{"formula": "Ba2ZnWO6", "sg": "Fm-3m", "xc": "G0W0 from r2SCAN", "calculated direct–fundamental quasiparticle gap difference (G₀W₀, electron–hole interaction neglected) [eV]": 0.06}
{"formula": "La2O2Te", "sg": "I4/mmm", "xc": "G0W0 from r2SCAN", "calculated direct–fundamental quasiparticle gap difference (G₀W₀, electron–hole interaction neglected) [eV]": 0.60}
{"formula": "trigonal SrMg₂N₂", "sg": "#164", "xc": "G0W0 from r2SCAN", "calculated direct–fundamental quasiparticle gap difference (G₀W₀, electron–hole interaction neglected) [eV]": 0.00}
{"formula": "monoclinic In₂Te₂Se", "sg": "#9", "xc": "G0W0 from r2SCAN", "calculated direct–fundamental quasiparticle gap difference (G₀W₀, electron–hole interaction neglected) [eV]": 0.00}
{"formula": "orthorhombic rubidium tetrafluoroborate", "sg": "#62", "xc": "G0W0 from r2SCAN", "calculated direct–fundamental quasiparticle gap difference (G₀W₀, electron–hole interaction neglected) [eV]": 0.03}